DFT results

ytterbium nickel borocarbide in I4/mmm, No. 139 by DFT-r2SCAN -> heat of formation -0.5 eV per atom
palladium(III) chloride in R-3c, No. 167 by r2SCAN+rVV10 -> heat of formation -0.6 eV per atom
GdIrGe2 in Immm, No. 71 by DFT-r2SCAN -> heat of formation -0.8 eV per atom
Ra2MgF6 in Fm-3m, No. 225 by DFT-HSE06 -> heat of formation -3.8 eV per atom
BaHgO2 in P6_322, No. 182 by DFT-r2SCAN -> heat of formation -1.7 eV per atom
YB6 in Pm-3m by DFT-PBE -> heat of formation -0.4 eV per atom
Ca4GeSeS4 in Pmn2_1, No. 31 by DFT-r2SCAN -> heat of formation -2.0 eV per atom
(SeCl3)(SO3Cl) in R-3, No. 148 by r2SCAN+D4 -> heat of formation -0.7 eV per atom
YSc4CO4 in I4/m by DFT-r2SCAN -> heat of formation -2.7 eV per atom
BAl2As2Sb in I-4m2 by DFT-PBEsol -> heat of formation 0.1 eV per atom
Ta2PdH2 in I4/mmm, No. 139 by DFT-PBE -> heat of formation -0.2 eV per atom
MAX-phase Ti2GaC by DFT-PBEsol -> heat of formation -0.8 eV per atom